- Y$_{2}$CTe [No. 194]: HSE06 calculated E$_{g}$ 0.00 eV